[r2SCAN] PbSn2ZnTe4 (Pmm2, No. 25), at 1 gigapascals: maximum first-shell bond length around tellurium = 3.367 Å, ΔV/V = -3.381 %
[r2SCAN] BeMg3SeTeS2 (Cm, No. 8), uniaxial strain ∥ [010]: -1.6%: maximum first-shell bond length around tellurium = 2.790 Å, average transverse strain = 0.493 %